DFT results

DFT (r2SCAN) run on Al2Nb5C3 [R-3m, rhombohedral] finished: London penetration depth without defects in r2SCAN, with any correction for spin-orbit coupling = 69 nm, coherence length without defects in r2SCAN, with any correction for spin-orbit coupling = 2525 nm, product of λ and the phonons' mean square energy in r2SCAN, with any correction for spin-orbit coupling = 653 meV², logarithmic mean energy of the phonons that couple in r2SCAN, with any correction for spin-orbit coupling = 29.6 meV, thermodynamic critical field at 0 K = 1 mT